Simulation summary

According to r2SCAN meta-GGA, InLaMnS3 (Pnma) has an electron DOS mass mde of 5.0 m_0, an effective density of states in the conduction band at 300 K of 2.8e+20 per cm³, a spacing of the two lowest conduction bands in the spin channel of the CBM of 0.00 eV, a hole effective mass mh* of 2.2 m_0, a valence band DOS mass of 3.0 m_0 and an effective density of states for holes at T = 300 K of 1.3e+20 per cm³. According to r2SCAN meta-GGA, RbNaGa2H8 (R-3) has an electron DOS mass mde of 2.6 m_0, an effective density of states in the conduction band at 300 K of 1.1e+20 per cm³, a spacing of the two lowest CBs of 0.46 eV, a hole effective mass mh* of 2.7 m_0, a valence band DOS mass of 7.2 m_0 and an effective density of states for holes at T = 300 K of 4.8e+20 per cm³. At the r2SCAN+rVV10 level, Pd3Rb2Se4 (Fmmm) shows an electron DOS mass mde of 1.4 m_0, an effective density of states in the conduction band at 300 K of 4.4e+19 per cm³, a spacing of the two lowest CBs of 0.51 eV, a hole effective mass mh* of 1.5 m_0, a valence band DOS mass of 2.5 m_0 and an effective density of states for holes at T = 300 K of 9.9e+19 per cm³. According to r2SCAN+rVV10, Br4Cl3Cs3Pb2 (Imm2) has an electron DOS mass mde of 0.93 m_0, an effective density of states in the conduction band at 300 K of 2.3e+19 per cm³, a spacing of the two lowest CBs of 0.16 eV, a hole effective mass mh* of 0.35 m_0, a valence band DOS mass of 0.77 m_0 and an effective density of states for holes at T = 300 K of 1.7e+19 per cm³.